DFT results

## CuAlSnTe4 in I-4
DFT-PBEsol results
unit cell volume: 424.1 Å³
number of formula units Z: 2

## gurimite (barium orthovanadate)
DFT-PBEsol results
cell volume V (hexagonal axes, 39 atoms): 608.6 Å³
volume per atom: 15.60 Å³